Computed values

1. monoclinic Cs6AlAs3 (P2_1/m): r²SCAN+rVV10 electron occupation of the 5p subshell per cesium atom 5.9, DOS-weighted average of E − E_VBM over occupied Cs 5p states -9.89 eV, electron occupation of the 3p subshell per aluminum atom 2.0, electron occupation of the 4s subshell per arsenic atom 1.7, DOS-weighted average of E − E_VBM over occupied As 4s states -9.21 eV, electron occupation of the 4p subshell per arsenic atom 4.6